First-principles data

1. inyoite (CaB₃O₃(OH)₅·4H₂O): revTPSS lattice parameter along the a axis 8.346 Å, unit-cell parameter b 12.267 Å, c lattice constant 10.700 Å, β 113.43 deg
2. hexagonal MnRh₆SiAs₃ (space group P6̄m2, #187): r²SCAN elastic constant C11 310 GPa, elastic constant C12 155 GPa, elastic constant C13 161 GPa, elastic constant C33 254 GPa, elastic constant C44 58.9 GPa